Calculated properties

Formula	Symmetry	Theory	Remark	Result
CaCuAl	P-6m2	DFT (r2SCAN)	-	conventional cell volume 63.96 Å³; number of atoms in the cell 3; volume per atom 21.32 Å³
Y2TeSe	R3m	DFT (r2SCAN)	-	volume of the unit cell (hexagonal axes) 319.0 Å³; number of formula units Z 3; volume per atom 26.58 Å³
SbAlPAs	P3m1	DFT (LDA)	-	volume of the unit cell (4 atoms) 103.5 Å³
AlIn2As3	Cmc21	PET-OMat-S (machine-learned potential)	-	volume of the conventional unit cell (Z = 4) 656.6 Å³
F6GeHg3	No. 10	rev-vdW-DF2	-	conventional cell volume 185.3 Å³; number of atoms in the cell 10
PoBiBr	P3m1	PET-MAD-S 1.6+D3(BJ) (machine-learned potential)	-	conventional cell volume (3 atoms) 105.8 Å³; volume per atom 35.25 Å³
AlNaO4Si	No. 173	DFT (PBE)	-	unit cell volume (14 atoms) 202.6 Å³
B2Ca5N13	No. 166	DFT (PBE)	-	unit cell volume (hexagonal axes, 60 atoms) 940.8 Å³
As4OsSi4	No. 1	vdW-DF2	-	unit cell volume (Z = 1) 189.9 Å³
L21 Co2GaMn	-	hybrid DFT (HSE06)	doubtful	volume of the conventional unit cell (16 atoms) 217.2 Å³
FI3K2V	No. 71	DFT (r2SCAN)	-	volume of the conventional unit cell 448.7 Å³; number of atoms in the cell 14
SeTe	No. 1	AM05	-	unit cell volume 171.1 Å³; number of atoms in the cell 6
Pd4Ti4Zn	No. 139	DFT (r2SCAN)	-	volume of the conventional unit cell (Z = 2) 274.8 Å³; volume per atom 15.27 Å³
GaInO6Zn3	No. 160	DFT (r2SCAN)	-	unit cell volume (hexagonal axes) 387.4 Å³; number of atoms in the cell 33; volume per atom 11.74 Å³
ordered Ga0.25Al1.75O3	No. 148	DFT (r2SCAN)	-	unit-cell volume (hexagonal axes) 1037 Å³; number of atoms in the cell 120; volume per atom 8.640 Å³
Ca2N3Ta	No. 15	r2SCAN+SOC	-	cell volume V 367.5 Å³; number of atoms in the cell 24; volume per atom 15.31 Å³
MnO2	No. 166	r2SCAN+U+rVV10	-	cell volume (hexagonal axes, 9 atoms) 94.05 Å³
Ge2PdY	No. 71	DFT (r2SCAN)	-	conventional cell volume (32 atoms) 617.3 Å³
BaN4Ti2Zn	No. 198	r2SCAN+rVV10	-	unit cell volume 465.0 Å³; number of formula units Z 4
CHf2N4Nb3	No. 71	PET-OMAD-S (machine-learned potential)	-	cell volume 220.2 Å³; number of formula units Z 2
CdGaSbSe	R3m	hybrid DFT (HSE06)	-	unit cell volume (hexagonal axes) 347.7 Å³; number of formula units Z 3
CdCl2	No. 166	optB88-vdW	-	cell volume V (hexagonal axes) 226.2 Å³; number of atoms in the cell 9; volume per atom 25.13 Å³
O5PTa	No. 85	DFT (r2SCAN)	-	unit cell volume (14 atoms) 166.0 Å³; volume per atom 11.86 Å³
Pd2PtAg	R-3m	rev-vdW-DF2	-	cell volume (hexagonal axes, Z = 3) 186.4 Å³; volume per atom 15.53 Å³
AlNaSi	No. 129	PET-MAD-S 1.6 (machine-learned potential)	-	volume of the conventional unit cell 123.6 Å³; number of formula units Z 2
Ag3FeBr6	P21	r2SCAN+U+rVV10	-	unit-cell volume 549.0 Å³; number of atoms in the cell 20
PSbTiZr	No. 164	DFT (r2SCAN)	-	conventional cell volume 157.3 Å³; number of formula units Z 2; volume per atom 19.66 Å³
D022 Al3Ta	-	EAM (force field)	-	cell volume 134.7 Å³; number of atoms in the cell 8
La2Mg	P-3m1	DFT (r2SCAN)	-	unit-cell volume 95.94 Å³; number of atoms in the cell 3; volume per atom 31.98 Å³
Ti4GeC2S	P-6m2	rMS-RPBEl	-	conventional cell volume (8 atoms) 103.9 Å³
In	No. 166	DFT (PBEsol)	-	volume of the unit cell (hexagonal axes) 78.06 Å³; number of atoms in the cell 3
MgBeF4	I-4	r2SCAN+rVV10	-	unit cell volume (12 atoms) 210.8 Å³